Calculated properties

When Ta$_2$Te$_3$ (P2$_1$/m, monoclinic) is calculated with r2SCAN+rVV10, the states at the Fermi level per eV per atom of its element (Ta 5d) is 0.54, the states at the Fermi level per eV per atom of its element (Te 5s) is 0.009 and the states at the Fermi level per eV per atom of its element (Te 5p) is 0.12.

We ran r2SCAN on Sr$_3$Ag$_2$Zn$_9$ (Immm, orthorhombic) and found that its states at the Fermi level per eV per atom of its element (Sr 4d) is 0.66, its states at the Fermi level per eV per atom of its element (Ag 4d) is 0.037 and its states at the Fermi level per eV per atom of its element (Zn 3d) is 0.006.

When AgSnSeS (P4mm, tetragonal) is calculated with r2SCAN+rVV10, the states at the Fermi level per eV per atom of its element (Ag 4d) is 0.18, the states at the Fermi level per eV per atom of its element (Sn 5s) is 0.16, the states at the Fermi level per eV per atom of its element (Sn 5p) is 0.18, the states at the Fermi level per eV per atom of its element (Se 4p) is 0.22 and the states at the Fermi level per eV per atom of its element (S 3p) is 0.41.

When CaLa3Pt2 (Pmc21) is calculated with r2SCAN, the states at the Fermi level per eV per atom of its element (Ca 3d) is 0.47, the states at the Fermi level per eV per atom of its element (La 5d) is 1.03, the states at the Fermi level per eV per atom of its element (La 4f) is 0.11 and the states at the Fermi level per eV per atom of its element (Pt 5d) is 0.15.

We ran r2SCAN on Co7P4 (P-6m2) and found that its states at the Fermi level per eV per atom of its element (Co 3d) is 0.49 and its states at the Fermi level per eV per atom of its element (P 3p) is 0.11.

When ErRhGa (Pnma) is calculated with r2SCAN, the states at the Fermi level per eV per atom of its element (Er 5d) is 0.56, the states at the Fermi level per eV per atom of its element (Rh 4d) is 0.40, the states at the Fermi level per eV per atom of its element (Ga 4s) is 0.039 and the states at the Fermi level per eV per atom of its element (Ga 4p) is 0.49.

We ran r2SCAN on MgRhB (P6$_2$22, hexagonal) and found that its states at the Fermi level per eV per atom of its element (Rh 4d) is 0.26 and its states at the Fermi level per eV per atom of its element (B 2p) is 0.24.

When VPd$_{14}$Sn (P4/mmm, tetragonal) is calculated with r2SCAN, the states at the Fermi level per eV per atom of its element (V 3d) is 1.91, the states at the Fermi level per eV per atom of its element (Pd 4d) is 0.93, the states at the Fermi level per eV per atom of its element (Sn 5s) is 0.080 and the states at the Fermi level per eV per atom of its element (Sn 5p) is 0.31.

When tetragonal Nb$_5$Ge$_3$ is calculated with r2SCAN, the states at the Fermi level per eV per atom of its element (Nb 4d) is 0.60, the states at the Fermi level per eV per atom of its element (Ge 4s) is 0.012 and the states at the Fermi level per eV per atom of its element (Ge 4p) is 0.11.

When Ba$_4$Au$_3$Ga (Pmm2, orthorhombic) is calculated with r2SCAN, the states at the Fermi level per eV per atom of its element (Ba 5d) is 0.71, the states at the Fermi level per eV per atom of its element (Au 5d) is 0.039, the states at the Fermi level per eV per atom of its element (Ga 4s) is 0.024 and the states at the Fermi level per eV per atom of its element (Ga 4p) is 0.75.

We ran r2SCAN+rVV10 on Na$_3$OsBr$_8$ (C222, orthorhombic) and found that its states at the Fermi level per eV per atom of its element (Os 5d) is 1.34 and its states at the Fermi level per eV per atom of its element (Br 4p) is 0.43.

We ran r2SCAN on Y2Fe3Al14 (P63/mmc) and found that its states at the Fermi level per eV per atom of its element (Y 4d) is 0.47, its states at the Fermi level per eV per atom of its element (Fe 3d) is 0.82 and its states at the Fermi level per eV per atom of its element (Al 3p) is 0.21.

When La$_2$NiRh (Amm2, orthorhombic) is calculated with r2SCAN, the states at the Fermi level per eV per atom of its element (La 5d) is 0.66, the states at the Fermi level per eV per atom of its element (La 4f) is 0.064, the states at the Fermi level per eV per atom of its element (Ni 3d) is 0.21 and the states at the Fermi level per eV per atom of its element (Rh 4d) is 0.19.

We ran r2SCAN on PuAu$_2$Si$_2$ (I4/mmm, tetragonal) and found that its states at the Fermi level per eV per atom of its element (Pu 6d) is 0.36, its states at the Fermi level per eV per atom of its element (Pu 5f) is 2.25, its states at the Fermi level per eV per atom of its element (Au 5d) is 0.083 and its states at the Fermi level per eV per atom of its element (Si 3p) is 0.19.

When Zn$_2$InGa$_9$ (P6/mmm, hexagonal) is calculated with r2SCAN, the states at the Fermi level per eV per atom of its element (Zn 3d) is 0.018, the states at the Fermi level per eV per atom of its element (In 5s) is 0.12, the states at the Fermi level per eV per atom of its element (In 5p) is 0.32, the states at the Fermi level per eV per atom of its element (Ga 4s) is 0.11 and the states at the Fermi level per eV per atom of its element (Ga 4p) is 0.28.

When Ca$_2$Pd (P$\bar{6}$2m, hexagonal) is calculated with r2SCAN, the states at the Fermi level per eV per atom of its element (Ca 3d) is 0.40 and the states at the Fermi level per eV per atom of its element (Pd 4d) is 0.084.